Simulation summary

formula; space group; case; method; remark; result; experiment
tetragonal Cd₂SnGeP₄; I4̄, #82; -; HSE06 with spin–orbit coupling; -; "intrinsic Seebeck coefficient along the a axis at 900 K -488 μV/K; intrinsic Seebeck coefficient along the c axis at 900 K -468 μV/K"; -
orthorhombic BaPtH₄; Immm, #71; -; r²SCAN shifted to the HSE06 gap with spin–orbit coupling; -; "direct absorption edge (α = 1 μm⁻¹) 2.93 eV; calculated optical absorption onset relative to E_g 0.20 eV; direct absorption edge (α = 10 μm⁻¹) 3.29 eV; direct absorption coefficient at 589 nm 0.00 per μm; theoretical maximum power conversion efficiency of a 0.5 μm thick solar cell from direct absorption 4.8 %"; -
Mo3Al8; C2/m; Al migration by the vacancy mechanism, path: the easiest; r²SCAN on a learned potential's paths; -; diffusion energy barrier 0.74 eV; -
tetragonal NbRuAl₂; P4/mmm, #123; -; DFT-PBEsol; -; atomic volume 15 Å3/atom; -
rhombohedral Tl₂InBr₃; R3̄c, #167; -; r²SCAN+rVV10 shifted to the HSE06 gap; -; "calculated optical absorption onset relative to E_g 0.20 eV; direct absorption edge (α = 10 μm⁻¹) 3.31 eV; direct absorption coefficient at 589 nm 1.2 per μm; theoretical maximum power conversion efficiency of a 0.5 μm thick solar cell from direct absorption 19.4 %"; -
F4̄3m GaSb (100)/P4/nmm NdOCl (001) interface; -; -; r²SCAN+rVV10; -; "interfacial work of separation 0.193 J/m2; shortest interfacial contact distance 3.11 Å; interfacial dipole shift 0.211 eV"; -
hexagonal BaNi₃S₃; P6₃/m, #176; -; DFT-HSE06; -; calculated band-gap energy 0.0 eV; -
alpha-aluminum(III) oxide; -; complex formed by an Al-site vacancy and H in an interstitial position (V_{Al}–Hᵢ); PBE0; "the host may rearrange around v_Al–H_i(-4); v_Al–H_i(-4) may not be converged"; (4-/2-) charge transition level above the VBM 7.61 eV; -
HfIr5Al4; P4/mmm; -; DFT-PBEsol; -; electronic density of states near the Fermi level (within about 0.2 eV) 0.222 states/eV per atom; -
Cr2Se2BrCl; Pmm2; -; r²SCAN+rVV10; -; "Cl quadrupolar coupling constant C_Q (absolute value) 19.2 MHz; highest nuclear quadrupole resonance frequency of chlorine 9.97 MHz"; -
orthorhombic Cd₄Hg₂SeSTe₄; C222, #21; -; PET-OMat-S (machine-learned potential); -; E_form -0.4 eV/atom; -
tetragonal YGa₆(2 0 1) surface; P4/nbm, #125; outermost layer Ga, subsurface Ga and YGa₂; DFT-r2SCAN; -; outward relaxation of surface Ga atoms relative to the slab center -0.24 Å; -
HfZr3C2Sb2; P3m1; -; DFT-r2SCAN; -; "5d-projected electron count per Hf site in the occupied bands 3.0; 4d-projected electron count per Zr site in the occupied bands 3.0; 2p-projected electron count per C site in the occupied bands 3.3; band center ε_2p − E_F of occupied C states -3.42 eV; 5s-projected electron count per Sb site in the occupied bands 1.6; band center ε_5s − E_F of occupied Sb states -9.90 eV"; -
face-centered cubic neodymium; -; -; DFT-r2SCAN; -; E_form 0.0 eV/atom; -
R-3 La4Ti3O12(0001) on R-3m Al4C3(0001); -; -; r²SCAN+rVV10 with HSE06 band edges; -; "E_v(La₄Ti₃O₁₂) - E_v(Al₄C₃) -3.37 eV; E_c(La₄Ti₃O₁₂) - E_c(Al₄C₃) -1.02 eV"; -
bonshtedtite (sodium iron carbonate phosphate); -; (1 0 0) facet, outermost layer O, subsurface O and NaFeO₂, from the bulk band edges; r²SCAN+U; -; surface ionisation energy 5.0 eV; -
V3Ag2; Fmmm; -; rev-vdW-DF2; -; electronic density of states near the Fermi level (within about 0.4 eV) 0.847 states/eV per atom; -
orthorhombic MoRu; Pmma, #51; -; optB88-vdW; -; "electronic density of states near the Fermi level (within about 0.2 eV) 1.266 states/eV per atom; average Fermi velocity 3.530 10⁵ m/s"; -
tetragonal Ag₂Zn; I4/mmm, #139; -; DFT-r2SCAN; -; E_form 0.0 eV/atom; -
tetragonal calcium molybdenum oxide; I4₁/amd, #141; -; DFT-r2SCAN; -; "shear modulus G 29.4 GPa; Young modulus 78.6 GPa; negative ratio of transverse to axial strain 0.34; volumetric mass density 3.72 g/cc; bulk modulus (K) 79.4 GPa; elastic anisotropy (universal index) 2.2"; "CaMoO4 (I41/a): Young's modulus = 103 GPa, Poisson's ratio = 0.29; CaMoO4 (powellite, I41/a): shear modulus = 39.9 GPa (single crystal, 298 K, isotropic average), bulk modulus = 81 GPa (single crystal, 298 K, adiabatic); CaMoO4 (powellite, tetragonal, I41/a): density = 4.256 g/cm³ (X-ray)"
rhombohedral uranium monoantimonide; R3̄m, #166; -; r²SCAN+rVV10; -; "400–700 nm absorption cross section per volume of a sphere in water in the small-particle limit 12 μm²/μm³; 700–1350 nm absorption cross section per volume of a sphere in water in the small-particle limit 6.5 μm²/μm³"; -
Sc2GaTe; Cmcm; -; Boltzmann equation in r²SCAN; "without scattering by electrons; metallic, and in good metals electrons carry most of the heat; the lattice part leaves out scattering by electrons, so may be too high"; "lattice thermal conductivity anisotropy ratio κ_max/κ_min at 300 K (BTE, r2SCAN) 3.25; smallest principal value of the lattice thermal conductivity tensor at 300 K calculated with the r²SCAN functional 3.02 W/m·K; average κ_L at 300 K (BTE, r2SCAN) 7.41 W/m·K"; -
FeCo5Pt6; Immm; -; DFT-r2SCAN; -; "N(E_F) including spin-orbit coupling 0.72 per eV per atom; atomization energy per atom with SOC 5.06 eV/atom"; -
trigonal iron trichloride; P312, #149; absolute temperature 600 K; r²SCAN+U+rVV10; -; "frequency below which phonons contribute 50% of κ_L 45 cm-1; frequency below which phonons contribute 90% of κ_L 108 cm-1"; -